With r2SCAN, we obtain for double perovskite Sr2DyRuO6 a largest local spin moment inside an atomic sphere, neglecting 4f moments of 1.60 μ_B, an average spin splitting within 1 eV below the valence band maximum of 0.014 eV, an average spin splitting in the lowest 1 eV of unoccupied states of 0.008 eV and a ΔE (lowest non-altermagnetic order minus lowest altermagnetic order) of -0.6 meV per magnetic atom.